Crystal; Symmetry; Method; Remark; E_form [eV/atom]; lab value
Ni5MgSc; P-3m1; r2SCAN; -; -0.3; -
Zn4Mg2SSe2Te3; Pm; r2SCAN; -; -0.9; -
HoNdNa2O4; I-4m2; r2SCAN; -; -3.0; -
SrAs2SeS3; P1; AM05; doubtful: it includes the strain energy of another functional's geometry; -0.6; -
SnCoCuSe4; Imma; r2SCAN; -; -0.4; -
srebrodolskite (dicalcium ferrite); -; PBEsol; -; -2.1; formation enthalpy = -2.4573 eV/atom (298 K)
AgPtPd2B; P4/mmm; r2SCAN; -; -0.2; -
GeH3SBr3; Pc; r2SCAN+rVV10; -; -0.4; -
Ag2SrNa2As2; R-3m; r2SCAN; -; -0.6; -
Ga4InSb5; Imm2; r2SCAN+D3(BJ)-ATM; -; -0.2; -
Nb9O25P; C2; r2SCAN; -; -2.9; -
Zn5Cu6Fe; Cmmm; r2SCAN; -; 0.0; -
SrKAsO4; P212121; r2SCAN; -; -2.3; -
jacobsite (Mn ferrite); -; r2SCAN; -; -1.8; formation enthalpy = -1226 kJ/mol (cubic, 298 K)
ZnNiRhZr; F-43m; HSE06; -; -0.6; -
HfRh6Ge3P; P-6m2; r2SCAN; -; -0.7; -
Li2AgPaCl8; P-1; r2SCAN+rVV10; -; -1.9; -
Mo3GaN5; P-6m2; r2SCAN; -; -0.4; -
Cr2ZrSe; Cmcm; PBEsol; "not the ground state; doubtful"; -0.2; -
Al3P2As; P63mc; r2SCAN; -; -0.7; -
GaNiHf4N2; P-6m2; mBEEF; -; -1.1; -
Ga2InPAs2; Cm; r2SCAN; -; -0.4; -
In11Ni6La5; Cmmm; r2SCAN; -; -0.5; -
Pt2MgSrSi2; P-3m1; BLYP+SOC; doubtful: it includes the strain energy of another functional's geometry; -0.8; -